Calculated properties

| Formula | Space group | System | Theory | Remark | Result |
|---|---|---|---|---|---|
| C$_{13}$H$_{14}$ClNO$_2$S$_2$ | No. 4 | - | r2SCAN+rVV10 | - | nearest neighbours (H–O) 0.97 Å; nearest neighbours (C–H) 1.08 Å; nearest neighbours (C–O) 1.22 Å; nearest neighbours (C–N) 1.38 Å; nearest neighbours (C–C) 1.39 Å; nearest neighbours (C–S) 1.65 Å |
| Ga$_2$InN$_3$ | No. 9 | hole carriers | HSE06 + SOC | - | highest power factor over relaxation time (300 K) 20 ×10¹⁰ W/(m K² s); highest power factor over relaxation time (600 K) 55 ×10¹⁰ W/(m K² s); highest power factor over relaxation time (900 K) 86 ×10¹⁰ W/(m K² s) |
| CoFeV$_6$ | No. 200 | - | r2SCAN | - | nearest neighbours (V–V) 2.31 Å; nearest neighbours (V–Co) 2.59 Å; nearest neighbours (V–Fe) 2.59 Å |
| GaAl$_2$Ru$_6$B$_6$ | No. 12 | in the unit cell of Fe$_6$Al$_2$GaB$_6$ | PBEsol+DMFT | - | largest lasting moment of a d shell in the paramagnet 0.124 μB; largest instantaneous moment of a d shell 1.455 μB; mass enhancement of the quasiparticles 1.140 |
| C$_6$H$_{22}$N$_4$O$_{16}$P$_4$Zn$_4$ | No. 2 | - | r2SCAN+rVV10 | - | elastic constant (C11) 62.2 GPa; elastic constant (C12) 33.1 GPa; elastic constant (C13) 37.8 GPa; elastic constant (C22) 70.8 GPa; elastic constant (C23) 24.9 GPa; elastic constant (C33) 110 GPa |
| Co$_5$NbMg$_2$B$_2$ | No. 127 | - | r2SCAN | - | states at the Fermi level per eV per atom of its element (Nb 4d) 0.20; states at the Fermi level per eV per atom of its element (Co 3d) 0.39; states at the Fermi level per eV per atom of its element (B 2p) 0.18 |
| Pt$_2$W | No. 71 | neutral vacant W site, W-rich regime | r2SCAN | - | formation energy 2.12 eV |
| InRhBa$_2$ | No. 38 | - | r2SCAN | - | electrons per atom (filled shells, Ba 5p) 6.0; band centre from the Fermi level (filled shells, Ba 5p) -14.14 eV; electrons per atom (filled shells, Rh 4d) 8.8; band centre from the Fermi level (filled shells, Rh 4d) -1.65 eV; electrons per atom (filled shells, In 5s) 1.6; band centre from the Fermi level (filled shells, In 5s) -5.51 eV |
| ScSn$_2$/Si(001) interface | - | - | r2SCAN with HSE06 band edges | this method failed its lab check | electron barrier 0.12 eV; hole barrier 1.00 eV |
| Ti$_6$CN$_3$ | No. 11 | - | r2SCAN | - | reflectance (450 nm) 46 %; reflectance (550 nm) 51 %; reflectance (633 nm) 53 %; reflectance (650 nm) 53 % |
| Li2In2SiS6 | Cc | - | r2SCAN | signs depend on the cell's orientation | electrons' part of the Pockels coefficient (r11) -1.08 pm/V; electrons' part of the Pockels coefficient (r53) 0.77 pm/V; electrons' part of the Pockels coefficient (r31) 0.71 pm/V; electrons' part of the Pockels coefficient (r33) 1.20 pm/V; electrons' part of the Pockels coefficient (r51) -0.42 pm/V; electrons' part of the Pockels coefficient (r42) -0.40 pm/V |
| Ag2MgGeSe4 | Pc | - | r2SCANh | - | static dielectric constant 8.6 |
| WTa$_3$ | No. 123 | - | r2SCAN | - | unscreened plasma energy of free electrons 8.17 eV; least unscreened plasma energy over polarisations 8.05 eV; lowest plasmon 23.42 eV; plasmonic quality −ε1/ε2 at 633 nm 0.04; sunlight absorbed by an opaque piece 34 %; daylight through a 10 nm film 31 % |
| Nb$_3$Ta$_2$Ti | No. 12 | - | r2SCAN | - | unscreened plasma energy of free electrons 4.92 eV; least unscreened plasma energy over polarisations 4.64 eV; lowest plasmon 13.72 eV; plasmonic quality −ε1/ε2 at 633 nm 0.46; sunlight absorbed by an opaque piece 31 %; daylight through a 10 nm film 32 % |
| SnZnAg$_2$S$_4$ | No. 121 | under biaxial strain of +1.5% in the (001) plane | r2SCAN+rVV10 | - | energy relative to the unstrained cell 1.789 meV/atom; mean in-plane stress, positive in tension 0.837 GPa |
| ThCs$_2$Br$_2$Cl$_4$ | No. 12 | - | r2SCAN+rVV10 | - | calculated least direct gap with spin-orbit coupling 4.74 eV |